First-principles data

r2SCAN gives Sc2Ni [Fd-3m] a Sc-projected mean phonon frequency of 186 cm⁻¹ and a Ni-projected mean phonon frequency of 125 cm⁻¹.

r2SCAN predicts that K₂(HCO₃)F·H₂O [P2₁/m] has a K-projected mean phonon frequency of 125 cm⁻¹, a H-projected mean phonon frequency of 1712 cm⁻¹, a C-projected mean phonon frequency of 994 cm⁻¹, an O-projected mean phonon frequency of 449 cm⁻¹ and a F-projected mean phonon frequency of 203 cm⁻¹.

r2SCAN+rVV10 predicts that C₃H₉AlO₉ [R-3] has an Al-projected mean phonon frequency of 425 cm⁻¹, a H-projected mean phonon frequency of 1662 cm⁻¹, a C-projected mean phonon frequency of 914 cm⁻¹ and an O-projected mean phonon frequency of 489 cm⁻¹.

r2SCAN gives AuRhS2 [R-3m] an Au-projected mean phonon frequency of 74 cm⁻¹, a Rh-projected mean phonon frequency of 207 cm⁻¹ and a S-projected mean phonon frequency of 337 cm⁻¹.

r2SCAN+rVV10 gives AsCsEuS₃ [P2₁/c] a Cs-projected mean phonon frequency of 61 cm⁻¹, a Eu-projected mean phonon frequency of 78 cm⁻¹, an As-projected mean phonon frequency of 169 cm⁻¹ and a S-projected mean phonon frequency of 205 cm⁻¹.

r2SCAN+rVV10 predicts that Ag₃CuIn₄Te₈ [P-4] has an Ag-projected mean phonon frequency of 81 cm⁻¹, a Cu-projected mean phonon frequency of 116 cm⁻¹, an In-projected mean phonon frequency of 114 cm⁻¹ and a Te-projected mean phonon frequency of 110 cm⁻¹.

r2SCAN predicts that Mn2FeGe5 [P-4n2] has a Mn-projected mean phonon frequency of 221 cm⁻¹, a Fe-projected mean phonon frequency of 207 cm⁻¹ and a Ge-projected mean phonon frequency of 159 cm⁻¹.

r2SCAN gives Cu2SnS3 [Cmc21] an average phonon frequency of 188 cm⁻¹, a θ_D (from mean phonon frequency) of 360 K, a largest gap in the phonon spectrum of 81 cm⁻¹, a zero-point vibrational energy of 34.9 meV atom⁻¹ and a c_V(298 K) of 0.402 kJ/(kg K). As measured, Cu2SnS3 (phase not stated) has a Debye temperature of 214 K.

r2SCAN predicts that AgZn2GaSe4 [I-42m] has an Ag-projected mean phonon frequency of 80 cm⁻¹, a Zn-projected mean phonon frequency of 139 cm⁻¹, a Ga-projected mean phonon frequency of 178 cm⁻¹ and a Se-projected mean phonon frequency of 158 cm⁻¹.

r2SCAN+rVV10 predicts that AlGaMgTe₄ [I-4] has a Mg-projected mean phonon frequency of 227 cm⁻¹, a Ga-projected mean phonon frequency of 160 cm⁻¹, an Al-projected mean phonon frequency of 283 cm⁻¹ and a Te-projected mean phonon frequency of 101 cm⁻¹.

r2SCAN gives H₂LiO₃P [Pna2₁] a Li-projected mean phonon frequency of 412 cm⁻¹, a H-projected mean phonon frequency of 1514 cm⁻¹, a P-projected mean phonon frequency of 571 cm⁻¹ and an O-projected mean phonon frequency of 484 cm⁻¹.

r2SCAN+rVV10 predicts that Br₂Fr [I4/mmm] has a Fr-projected mean phonon frequency of 40 cm⁻¹ and a Br-projected mean phonon frequency of 84 cm⁻¹.

r2SCAN predicts that EuCuAs [P63/mmc] has a Eu-projected mean phonon frequency of 88 cm⁻¹, a Cu-projected mean phonon frequency of 141 cm⁻¹ and an As-projected mean phonon frequency of 155 cm⁻¹.

r2SCAN+U+rVV10 gives CoBr₂·2H₂O [C2/m] a Co-projected mean phonon frequency of 167 cm⁻¹, an O-projected mean phonon frequency of 393 cm⁻¹, a H-projected mean phonon frequency of 1599 cm⁻¹ and a Br-projected mean phonon frequency of 104 cm⁻¹.

r2SCAN gives Ba₄Ir₃O₁₀ [Cmce] an average phonon frequency of 285 cm⁻¹, a θ_D (from mean phonon frequency) of 547 K, a largest gap in the phonon spectrum of 61 cm⁻¹, a zero-point vibrational energy of 53.1 meV atom⁻¹ and a c_V(298 K) of 0.272 kJ/(kg K).

r2SCAN+U+rVV10 predicts that NH4FeBr3 [P1] has a N-projected mean phonon frequency of 586 cm⁻¹, a H-projected mean phonon frequency of 1682 cm⁻¹, a Fe-projected mean phonon frequency of 147 cm⁻¹ and a Br-projected mean phonon frequency of 99 cm⁻¹.

r2SCAN predicts that ζ-Fe2N-type CV₂ has a V-projected mean phonon frequency of 273 cm⁻¹ and a C-projected mean phonon frequency of 639 cm⁻¹.

r2SCAN predicts that O₁₁Zr₆ [Pmm2] has a Zr-projected mean phonon frequency of 202 cm⁻¹ and an O-projected mean phonon frequency of 436 cm⁻¹.

r2SCAN+rVV10 predicts that ZnBeTe2 [Pmc21] has a Zn-projected mean phonon frequency of 147 cm⁻¹, a Be-projected mean phonon frequency of 421 cm⁻¹ and a Te-projected mean phonon frequency of 118 cm⁻¹.

r2SCAN predicts that B₂CIr₂La [I4/mmm] has a La-projected mean phonon frequency of 114 cm⁻¹, an Ir-projected mean phonon frequency of 136 cm⁻¹, a B-projected mean phonon frequency of 531 cm⁻¹ and a C-projected mean phonon frequency of 578 cm⁻¹.

r2SCAN predicts that NiSnTh [F-43m] has a Th-projected mean phonon frequency of 103 cm⁻¹, a Ni-projected mean phonon frequency of 133 cm⁻¹ and a Sn-projected mean phonon frequency of 129 cm⁻¹.

r2SCAN gives MgO₆PdSr₃ [R-3c] a Sr-projected mean phonon frequency of 149 cm⁻¹, a Mg-projected mean phonon frequency of 299 cm⁻¹, a Pd-projected mean phonon frequency of 273 cm⁻¹ and an O-projected mean phonon frequency of 393 cm⁻¹.

r2SCAN gives θ-Al₂Cu [I4/mcm] a Cu-projected mean phonon frequency of 178 cm⁻¹ and an Al-projected mean phonon frequency of 227 cm⁻¹.

r2SCAN gives Cu₂MgO₄ [I4₁/amd] a Cu-projected mean phonon frequency of 282 cm⁻¹, a Mg-projected mean phonon frequency of 323 cm⁻¹ and an O-projected mean phonon frequency of 464 cm⁻¹.

r2SCAN gives CrGe₃La [P6₃/mmc] a La-projected mean phonon frequency of 105 cm⁻¹, a Cr-projected mean phonon frequency of 191 cm⁻¹ and a Ge-projected mean phonon frequency of 158 cm⁻¹.

r2SCAN predicts that Na₂OS₂Ti [P2₁/c] has a Na-projected mean phonon frequency of 149 cm⁻¹, a Ti-projected mean phonon frequency of 326 cm⁻¹, an O-projected mean phonon frequency of 406 cm⁻¹ and a S-projected mean phonon frequency of 213 cm⁻¹.

r2SCAN predicts that B₆Ni₂₀Zr₃ [Fm-3m] has a Zr-projected mean phonon frequency of 180 cm⁻¹, a Ni-projected mean phonon frequency of 211 cm⁻¹ and a B-projected mean phonon frequency of 478 cm⁻¹.

r2SCAN gives Ac₃Ga₅O₁₄Pb [P321] a Pb-projected mean phonon frequency of 142 cm⁻¹, a Ga-projected mean phonon frequency of 249 cm⁻¹, an Ac-projected mean phonon frequency of 96 cm⁻¹ and an O-projected mean phonon frequency of 421 cm⁻¹.

r2SCAN+rVV10 gives YBiTe3 [P21/m] an Y-projected mean phonon frequency of 128 cm⁻¹, a Bi-projected mean phonon frequency of 71 cm⁻¹ and a Te-projected mean phonon frequency of 94 cm⁻¹.

r2SCAN+rVV10 predicts that Li₂O₅Te₂ [P2₁/c] has a Li-projected mean phonon frequency of 388 cm⁻¹, a Te-projected mean phonon frequency of 179 cm⁻¹ and an O-projected mean phonon frequency of 411 cm⁻¹.

r2SCAN+U+rVV10 predicts that FeBr3 [R-3] has a Fe-projected mean phonon frequency of 174 cm⁻¹ and a Br-projected mean phonon frequency of 114 cm⁻¹.

r2SCAN gives O₁₂PdSr₄Ti₃ [P-1] a Sr-projected mean phonon frequency of 129 cm⁻¹, a Pd-projected mean phonon frequency of 273 cm⁻¹, a Ti-projected mean phonon frequency of 299 cm⁻¹ and an O-projected mean phonon frequency of 396 cm⁻¹.